DFT-r2SCAN gives PdNi6Ca3B2 (R-3m, rhombohedral) a stiffness matrix element C11 of 199 GPa, a stiffness matrix element C12 of 73.6 GPa, a stiffness matrix element C13 of 68.1 GPa, a stiffness matrix element C33 of 209 GPa, a stiffness matrix element C44 of 46.6 GPa and a stiffness matrix element C14 of 7.8 GPa.
DFT-r2SCAN gives PdAuZn6 (C2/m) a shear elastic modulus of 33.4 GPa, a Young modulus of 91.2 GPa, a Poisson coefficient of 0.36, a theoretical density of 9.86 g cm⁻³, a bulk modulus of elasticity of 109 GPa and a universal elastic anisotropy index of 2.4.
r2SCAN+rVV10 predicts that NpBeBa2S5 (Cmc21, orthorhombic) has a Be-site Vzz of -0.43 ×10²¹ V/m², an EFG asymmetry parameter η at the Be site of 0.18, an abs(CQ) for Be of 0.552 MHz and a highest NQR transition frequency for Be of 0.278 MHz.
DFT-r2SCAN gives La2Co2SnGeC (Cm) an average imaginary part of the interband relative permittivity (800–2500 nm) of 25.
MACE-MPA-0 (machine-learned potential) predicts that HfNb3CN3 (I4mm, tetragonal) has a bulk elastic modulus of 284 GPa.
DFT-HSE06 gives ZrPbO4 (I-4m2) a computed band gap of 2.80 eV.
DFT-r2SCAN gives PtTi2C (R-3m, rhombohedral) a shear elastic modulus of 92.2 GPa, a Young modulus of 241 GPa, a Poisson coefficient of 0.31, a theoretical density of 9.61 g cm⁻³, a bulk modulus of elasticity of 210 GPa and a universal elastic anisotropy index of 1.5.
DFT-r2SCAN predicts that CuAg2SiSe4 (I-4, tetragonal) has a Cu-site Vzz of -0.57 ×10²¹ V/m², an EFG asymmetry parameter η at the Cu site of 0.00, an abs(CQ) for Cu of 3.05 MHz, a highest NQR transition frequency for Cu of 1.53 MHz, a Si-site Vzz of 0.00 ×10²¹ V/m² and a Se-site Vzz of 22.0 ×10²¹ V/m².
r2SCAN+U+rVV10 predicts that FeMgCl5 (C2/c, monoclinic) has an energy above hull (E_hull) of 95 meV/atom and a theoretical density of 2.37 g cm⁻³.
r2SCAN+rVV10 predicts that P-6m2 MoP(10-10) on Pnma Sb2S3(100) has a shortest nearest-neighbor distance across the interface of 2.20 Å and an interface dipole Δ of 0.945 eV.
r2SCAN with spin–orbit coupling gives p-type carriers in In2Zn5S8 (I-4m2, tetragonal) a Seebeck coefficient at 900 K and a carrier concentration of 1e+18 cm⁻³ of 763 uV/K, a Seebeck coefficient at 900 K and a carrier concentration of 1e+19 cm⁻³ of 564 uV/K, a Seebeck coefficient at 900 K and a carrier concentration of 1e+20 cm⁻³ of 367 uV/K and a Seebeck coefficient at 900 K and a carrier concentration of 1e+21 cm⁻³ of 175 uV/K.
DFT-r2SCAN predicts that In2AuAg2Pd2 (C2/m, monoclinic) has a plasma frequency ωp of 6.64 eV, a Fermi velocity vF (rms) of 9.98 ×10⁵ m/s, a ρ0λ product of 11.5 ×10⁻¹⁶ Ω m², a lowest plasma frequency ωp of 6.09 eV, a highest plasma frequency ωp in any direction of 7.04 eV and a resistivity scaling figure of merit ρλ for the best axis of 10.2 ×10⁻¹⁶ Ω m².